Computed values

1. ZnGaAsI [P63/mmc]: HSE06+D3 conventional cell volume (16 atoms) 421.4 Å³
2. BaPb2Te3 [P-3m1]: r²SCAN unit cell volume 227.3 Å³, number of atoms in the cell 6
3. Al2TeS [P4/mmm, No. 123]: PBEsol unit cell volume 83.94 Å³, number of formula units Z 1, volume per atom 20.98 Å³
4. BeBr2 [Ibam]: rev-vdW-DF2 unit cell volume 312.2 Å³, number of formula units Z 4, volume per atom 26.02 Å³
5. VPd2 [Immm, No. 71]: r²SCAN cell volume (Z = 2) 84.68 Å³
6. Ti4Zn2AlGa5 [Cm, No. 8]: HSE06 unit cell volume 368.0 Å³, number of formula units Z 2
7. BaTiS3 [P3m1]: PBEsol unit cell volume (5 atoms) 113.6 Å³
8. cobalt distannide [I4/mcm, No. 140]: SevenNet-0 (machine-learned potential) unit-cell volume (Z = 4) 222.9 Å³
9. Cs5GdO4 [I-4, No. 82]: PBE cell volume V 572.6 Å³, number of formula units Z 2
10. Co3Pt2Si10 [I4/mmm]: r²SCAN unit cell volume 411.9 Å³, number of atoms in the cell 30
11. LaCo2Ga2B [P4/mmm]: PET-OMat-S (machine-learned potential) cell volume (Z = 1) 91.79 Å³
12. TbCo5P3 [Pnma, No. 62]: r²SCAN unit cell volume 434.9 Å³, number of atoms in the cell 36
13. K3As5O9 [P31m]: r²SCAN cell volume 336.7 Å³, number of atoms in the cell 17
14. SrCoRuGe2 [I-4m2, No. 119]: MACE-MPA-0 (machine-learned potential) unit cell volume 189.7 Å³, number of atoms in the cell 10
15. Y5Bi4Te5 [I4/mmm]: r²SCAN+rVV10 volume of the conventional unit cell (Z = 2) 848.7 Å³, volume per atom 30.31 Å³
16. La15MoO16Se4S8 [Pmm2]: r²SCAN cell volume V 902.0 Å³, number of atoms in the cell 44